CaFe2CmO6 [P-1] by r2SCAN+U shifted to the HSE06 gap -> refractive index at 589 nm (at 43° from b) 1.51, refractive index at 589 nm (at 11° from c) 1.46, refractive index at 589 nm (at 41° from a) 2.51
Al3CuP2Se2 [P-4m2], antisite copper on the aluminum sublattice (Cu_Al), Wyckoff position 1d (0, 0, 0.5), growth conditions most favorable for the defect by r2SCAN with HSE06 band edges (remark: further charges may be stable) -> formation energy with Fermi level in mid gap 0.83 eV
RuW2Ta2 [I4/mmm] by vdW-DF2 -> lowest optical phonon at the zone centre (negative if imaginary) 94.54 cm⁻¹
GdBa2Cl7 [P21/c] by r2SCAN+rVV10 -> field gradient Vzz (Gd) -7.14 ×10²¹ V/m², field gradient's asymmetry (Gd) 0.75, quadrupole coupling size (Gd) 219 MHz, highest NQR line (Gd) 119 MHz
CoRhFeSi [F-43m], uniaxial strain ε = -2% along [001] by DFT-PBEsol -> lowest optical phonon at the zone centre (negative if imaginary) 116.4 cm⁻¹
ordered AgBSe1.5S0.5 [C2] by DFT-HSE06 -> calculated least direct gap 2.56 eV, calculated band gap with spin-orbit coupling 2.53 eV
ZnYF6 [Fm-3m] by DFT-r2SCAN -> plasma frequency 1.90 eV, rms Fermi velocity 2.75 ×10⁵ m/s, resistivity times mean free path 38.1 ×10⁻¹⁶ Ω m², spin polarisation of current -100 %
Al4IrBaSi2 [P4/mmm] by DFT-r2SCAN -> density 5.35 g/cm³, energy above competing phases -26 meV/atom, cohesive energy 4.71 eV/atom, states at Fermi level 0.27 per eV per atom
double perovskite RuYbSr2O6 by DFT-HSE06 -> calculated band gap 2.74 eV
Ag2SrSiSe4 [I222], mobile electrons by r2SCAN+SOC (remark: The undoped crystal's own electrons and holes change the coefficient by 10 μV/K or more up to 10¹⁸ per cm³ at 900 K, and the second set's often at heavier doping and lower temperature too. Those values hang on the gap, and on giving electrons and holes the same relaxation time. r2SCAN usually makes a gap too narrow. HSE06 gives these bands a gap of 0.97 eV) -> Seebeck coefficient at 600 K (doping 1e+18 per cm³) -399 μV/K, Seebeck coefficient at 600 K (doping 1e+19 per cm³) -214 μV/K, Seebeck coefficient at 600 K (doping 1e+20 per cm³) -82 μV/K
hexagonal CoBaO3 by r2SCAN+U -> mean field temperature 146 K, Curie Weiss temperature 146 K, magnon bandwidth 134 meV
RhY3Si3(20-1) surface [C2/m], terminated by Y over YSi by DFT-r2SCAN -> work function 2.64 eV
IrNb2Te6 [C2/m], 193Ir Mössbauer spectrum by r2SCAN+rVV10 -> isomer shift against Ir metal (Ir) -0.52 mm/s
IrLaSr2O6 [R-3] by DFT-r2SCAN -> elastic constant (C15) 2.0 GPa
ordered CuInSe0.5S1.5 [C2], vacancy on the sulfur sublattice (V_S), 4c position, (x, y, z) = (0.25, 0.74, 0.72), growth chemical potentials minimizing the defect's E_form by r2SCAN with HSE06 band edges -> formation energy with Fermi level in mid gap 1.08 eV
kagome Sn2Fe3, u: 7.6, double counting: fixed, bands: r2scan, kelvin: 600 by r2SCAN+DMFT at 600 K with U = 7.6 eV and a fixed double counting, paramagnetic -> paramagnet's gap by DMFT 0.0 eV, paramagnet's largest lasting local moment along one axis by DMFT 1.64 μB, largest instantaneous local moment along one axis by DMFT 2.264 μB
WPdBaO6(0001) surface [P312], terminated by a half layer of Ba over 3 O by DFT-r2SCAN -> tensile surface stress averaged over directions -0.5 N/m
CuCeNTe [P4/nmm] by DFT-r2SCAN -> nearest neighbours (Ce–N) 2.30 Å, nearest neighbours (Cu–Te) 2.64 Å
ordered In0.75Al0.25As [R3m] by PET-MAD-S 1.6 (machine-learned potential) -> lowest optical phonon at the zone centre (negative if imaginary) 37.67 cm⁻¹
PdSc6As2S3 [C2/m] by DFT-r2SCAN -> electrons per atom (filled shells, Sc 3d) 1.9, band centre from the Fermi level (filled shells, Sc 3d) -3.05 eV, electrons per atom (filled shells, Pd 4d) 9.3, band centre from the Fermi level (filled shells, Pd 4d) -3.56 eV, electrons per atom (filled shells, As 4s) 1.6, band centre from the Fermi level (filled shells, As 4s) -11.50 eV
CsLiCl2 [P4/nmm] by r2SCAN+rVV10 -> mean on site force constant (Cs) 33 N/m, mean on site force constant (Li) 34 N/m, mean on site force constant (Cl) 41 N/m
Pt2PdSc4 [R-3m] by DFT-r2SCAN -> width of hyperbolic range 0.00 eV, mean interband ε2 from 800 to 2500 nm 33
SnGaBaH [P3m1] by DFT-r2SCAN -> rms displacement along one axis at 0 K (Ba) 0.041 Å, rms displacement along one axis at 0 K (Ga) 0.045 Å, rms displacement along one axis at 0 K (Sn) 0.040 Å, rms displacement along one axis at 0 K (H) 0.141 Å
Ba6Ag2Al [Immm] by DFT-r2SCAN -> electrons outside the atoms per formula unit 0.30
Cs2Mg(H2P2O7)2·2H2O [P-1], mobile electrons by HSE06+SOC -> Seebeck coefficient at 600 K (doping 1e+18 per cm³) -493 μV/K, Seebeck coefficient at 600 K (doping 1e+19 per cm³) -297 μV/K, Seebeck coefficient at 600 K (doping 1e+20 per cm³) -123 μV/K
Ni6CoCr2 [Fmmm] by DFT-r2SCAN -> quadrupole coupling size (Co) 32.8 MHz, highest NQR line (Co) 6.89 MHz
MgCd2Hg2Te5 [Cm] by PET-OMat-S (machine-learned potential) -> formation energy -0.42 eV per atom
InTeBr [P21/c] by r2SCAN+rVV10 -> field gradient Vzz (In) -5.48 ×10²¹ V/m², field gradient's asymmetry (In) 0.44, quadrupole coupling size (In) 102 MHz, highest NQR line (In) 16.8 MHz, field gradient Vzz (Te) -17.1 ×10²¹ V/m², field gradient's asymmetry (Te) 0.54
Tb3CuSnS7 [P63], Sn on Tb's site by r2SCAN with HSE06 band edges -> zero phonon line (electron capture at charge 0) 1.79 eV, relaxation energy (electron capture at charge 0) 0.36 eV, mean phonon energy (electron capture at charge 0) 27 meV, lower bound on the Huang Rhys factor (electron capture at charge 0) 13.1, classical barrier to nonradiative capture (electron capture at charge 0) 1.43 eV, emission peak if radiative (electron capture at charge 0) 1.43 eV
AlSiO3 [P-31m], vacancy on the aluminum sublattice (V_Al), growth conditions giving the lowest defect formation energy by r2SCAN with HSE06 band edges -> formation energy with Fermi level at valence band top (charge -3) 14.97 eV
SnZnBaF6 [P3] by DFT-r2SCAN -> largest shear thickness coupling k2 12.9 %, largest clamped film e31f 1.99 C/m², largest harvesting figure 9.0 GPa
In3Pd3Mg [R-3m], gallium-for-indium substitution (Ga_In), on 1 of 12 sublattice sites by DFT-HSE06 -> density of states within about 0.4 eV of the Fermi level 0.329 states/eV per atom